crystal, symmetry, system, method, computed E_gap [eV]
GdCu, -, "(110) film, about 12 Å thick, with In for the outermost Cu", hybrid DFT (HSE06), 0.00
Y2AgSi, Fm-3m, on the lattice of La2AgSi, WC, 0.00
Na3La2AcSe6, C2/m, -, r2SCAN+rVV10, 2.51
NaFeCl5, C2/c, -, hybrid DFT (HSE06), 1.09
NaCl-type LiH, -, on the r2SCAN structure, HISS, 4.60
Ca10(AsO4)6Se, P-3, -, DFT (r2SCAN), 3.43
Zr4Ta2SiC4, C2/m, at 8 GPa, hybrid DFT (HSE06), 0.00
Si5C5H2, P3m1, -, hybrid DFT (HSE06), 3.02